Computed values

Compound; Space group; Method; Remark; Result
CaLaO₆SrTa; P2₁, monoclinic; HSE06; -; "cell volume V 281.8 Å³; number of formula units Z 2"
Ba₃Bi₂Ca₃H₃Sb; R32, rhombohedral; MACE-MPA-0 (machine-learned potential); -; "cell volume V (hexagonal axes) 1065 Å³; number of atoms in the cell 36"
Hf3Zr3GaSb2; P-62m; vdW-DF2; -; cell volume V (9 atoms) 207.6 Å³
V2TaSi2; P4/mbm; r2SCAN; -; cell volume V (10 atoms) 138.7 Å³
O₂Ti; Cmmm, orthorhombic; r2SCAN; -; cell volume V (42 atoms) 500.6 Å³
CF₂Sc₂; P-3m1, trigonal; r2SCAN; -; "cell volume V 62.80 Å³; number of formula units Z 1; volume per atom 12.56 Å³"
Al₄GaSb₅; I-4m2, tetragonal; PBEsol; -; "cell volume V 584.1 Å³; number of formula units Z 2"
NiPSe₃; R-3, rhombohedral; rev-vdW-DF2; not the ground state; "cell volume V (hexagonal axes) 617.6 Å³; number of atoms in the cell 30"